Calculated properties

Compound; Space group; Case; Theory; Result
MgPdAs; F-43m; spin-orbit: if heavy; isotropic Eliashberg theory in r2SCAN; superconducting critical temperature Tc (isotropic Migdal–Eliashberg, r2SCAN, with any spin–orbit coupling correction) 3.0 K
TiVTc2; Fm-3m, No. 225; spin-orbit: if heavy; isotropic Eliashberg theory in r2SCAN; superconducting critical temperature Tc (isotropic Migdal–Eliashberg, r2SCAN, with any spin–orbit coupling correction) 0.5 K
Hf2ZrSi2; Cmmm, No. 65; spin-orbit: if heavy; Eliashberg theory (on r2SCAN's linear response, with PBEsol's spin-orbit correction); "superconducting critical temperature Tc (isotropic Migdal–Eliashberg, r2SCAN, with any spin–orbit coupling correction) 0.2 K; Tc (anisotropic Eliashberg, r2SCAN, any SOC correction included) 0.3 K; λep 0.37; ωln 18.0 meV; Sommerfeld constant from r2SCAN with any spin-orbit coupling correction included 11.14 mJ/(mol K²); London magnetic penetration depth of the defect-free crystal (r2SCAN plus any SOC correction) 69 nm"